DFT results

Compound; Space group; Functional; Result
Mg2RhIn3; P63/mmc; r2SCAN; "average Bader charge of Mg 1.49 e; average Bader charge of Rh -1.38 e; average Bader charge of In -0.54 e"
Ba2Pd4ScSn3; P-4m2; r2SCAN; "ratio of absorption cross-section to particle volume for a small sphere suspended in water at wavelengths of 400 to 700 nm 26 μm²/μm³; ratio of absorption cross-section to particle volume for a small sphere suspended in water at wavelengths of 700 to 1350 nm 7.6 μm²/μm³"